Simulation summary

[r2SCAN meta-GGA] Cd3Al2P4 (space group C2/c, monoclinic): E_f = -0.3 eV per atom
[r2SCAN+rVV10] Sr3ScP3 (space group Pnma, orthorhombic): second-order elastic constant C44 = 35.4 GPa, second-order elastic constant C55 = 29.8 GPa, second-order elastic constant C66 = 23.9 GPa
[DFT (PBEsol)] Rb2La2SSe3 (space group P3m1, trigonal): E_f = -1.8 eV per atom
[r2SCAN meta-GGA] Ba4MgTa10O30 (space group Imm2): distance to the convex hull = 18 meV atom⁻¹, atomization energy per atom = 7.12 eV per atom, volumetric mass density = 7.86 g/cm³, DFT+SOC formation energy = -3.234 eV per atom
[B3PW91] wolframite-type scandium niobate (space group P2/c, monoclinic), P_{O} center (next to 1 Nb and 2 Sc), 1 in 16: theoretical highest occupied to lowest unoccupied eigenvalue gap = 1.688 eV, M_tot per cell = 1 Bohr magnetons, maximum local spin moment = 0.263 Bohr magnetons
[r2SCAN+rVV10] magnesium thiogallate (space group R-3m, rhombohedral), at 600 K: median group speed of heat-carrying modes in the direction of poorest heat conduction = 1.9 km/s, τ_median of heat carriers along the axis of smallest κ = 68 ps
[r2SCAN+DMFT at 600 K with a fixed double counting] AgNiO3 (space group Cmmm, orthorhombic), double counting: fixed, bands: r2scan, kelvin: 600: magnetic-ion share of the DMFT DOS at the gap edge where that share is smaller (0 if gapless or if a wide band sets the gap) = 0.00 %
[r2SCAN meta-GGA] CsAu(SO4)2 (space group P21/c, monoclinic): electron effective mass for density of states calculations = 14 mₑ, conduction band effective density of states Nc at 300 K = 1.4e+21 per cm³, energy separation to the next conduction band = 0.00 eV, hole effective mass = 9.8 mₑ, density of states effective mass of holes = 7.6 mₑ, effective density of states in the valence band at 300 K = 5.2e+20 per cm³